First-principles data

Formula  Symmetry  Theory  Result
L10 HgPt  -  RPBE  conventional cell volume 37.10 Å³; number of formula units Z 1; volume per atom 18.55 Å³
ZrCaSi2O7  C2, monoclinic  MACE-MPA-0 (machine-learned potential)  cell volume V (Z = 2) 283.5 Å³; volume per atom 12.88 Å³